Calculated properties

We ran r2SCAN with HSE06 band edges on a Cl-for-O substitution (Cl_O) in TiSn₃O₈ [Immm] (lattice site 8m, reduced coordinates (0.24, 0, 0.19)) (remark: further charges may be stable) and found that its (0/+) CTL above the VBM is 3.13 eV and its (0/+) CTL below the CBM is 0.63 eV.
When F vacancy in Ba2CaF6 [Immm] (site 4h at 0 0.28 0.5) is calculated with DD-RSH-CAM (remark: further charges may be stable), the (0/+) CTL above the VBM is 10.15 eV, the (0/+) CTL below the CBM is 2.20 eV, the (−/0) CTL above the VBM is 11.08 eV and the (−/0) CTL below the CBM is 1.27 eV.